Calculated properties

With r2SCAN+rVV10, we obtain for LaAg3Se3 [R-3] an isochoric heat capacity (50 K) of 91.7 J/(mol K), an isochoric heat capacity (100 K) of 141.4 J/(mol K), an isochoric heat capacity (200 K) of 165.2 J/(mol K), an isochoric heat capacity (298 K) of 170.1 J/(mol K), an isochoric heat capacity (600 K) of 173.6 J/(mol K) and an isochoric heat capacity (1000 K) of 174.3 J/(mol K).

Calculations on manganese vanadium oxide (MnV₃O₈) [Cm] with r2SCAN+U yield an isochoric heat capacity (50 K) of 23 J/(mol K), an isochoric heat capacity (100 K) of 80 J/(mol K), an isochoric heat capacity (200 K) of 174 J/(mol K), an isochoric heat capacity (298 K) of 223 J/(mol K), an isochoric heat capacity (600 K) of 275 J/(mol K) and an isochoric heat capacity (1000 K) of 290 J/(mol K).

With PET-MAD, harmonic, at constant volume, on a structure that the potential relaxed and DFT didn't, we obtain for aluminum boride (Al₂B₅) [C2/m] a harmonic heat capacity at 298 K by a learned potential of 103.6 J/(mol K).

Calculations on Ta3Se4 [P63/m] with DFT-r2SCAN yield an energy above hull of 0.0 meV/atom, a cohesive energy of 5.69 eV/atom, a states at Fermi level of 0.42 per eV per atom, an unenhanced Sommerfeld coefficient of 6.93 mJ/(mol K²), a density of 9.38 g/cm³ and a formation energy with spin-orbit coupling of -0.833 eV/atom.

With DFT-r2SCAN, we obtain for Cu2IrO5 [C2/c] a vibrational entropy (50 K) of 8.8 J/(mol K), a vibrational entropy (100 K) of 34.4 J/(mol K), a vibrational entropy (200 K) of 96.8 J/(mol K), a vibrational entropy (298 K) of 152.0 J/(mol K), a vibrational entropy (600 K) of 272.0 J/(mol K) and a vibrational entropy (1000 K) of 369.6 J/(mol K).

With DFT-r2SCAN, we obtain for La6Rh4Pd [I-42m] an energy above hull of 88 meV/atom, a cohesive energy of 5.18 eV/atom, a states at Fermi level of 0.59 per eV per atom, an unenhanced Sommerfeld coefficient of 15.3 mJ/(mol K²) and a density of 7.97 g/cm³.

Calculations on Zr4Ti2Ga3C3 [C2/c] with DFT-r2SCAN yield an energy above hull of 38 meV/atom, a cohesive energy of 6.12 eV/atom, a states at Fermi level of 0.42 per eV per atom, an unenhanced Sommerfeld coefficient of 11.9 mJ/(mol K²) and a density of 6.22 g/cm³.

With DFT-r2SCAN, we obtain for praseodymium cobalt phosphide (PrCo₃P₂) [Pmmn] an energy above hull of 47 meV/atom, a states at Fermi level of 0.49 per eV per atom, an unenhanced Sommerfeld coefficient of 6.96 mJ/(mol K²), a density of 7.58 g/cm³ and a net moment without 4f moments of 1.3 μB per formula unit.